r2SCAN meta-GGA run on CdGaPS [R3m], self-trapped electron (remark: no self-trapped carrier was found) finished: energy gain upon self-trapping = 0.00 eV
r2SCAN meta-GGA run on GaY3S6 [#36], for T = 300 K finished: force from third-order IFCs as % of that from second-order IFCs at classical thermal displacements = 18, percentage share of four-phonon interactions in the scattering of heat-conducting phonons = 4, percentage of κ_lat carried by phonon coherences = 7
r2SCAN meta-GGA run on Ga15Ir24La8As [#35] finished: average volume per atom = 17.7 Å3/atom
r²SCAN+U run on NaMo3O16P3 [#2] finished: θ_CW = -13 K